First-principles data

Crystal  Symmetry  Method  Enthalpy of formation [eV atom⁻¹]  experiment
alpha-NiS  P63/mmc  vdW-DF2  -0.3  formation enthalpy = -92.8 kJ/mol (NiAs type, 298 K)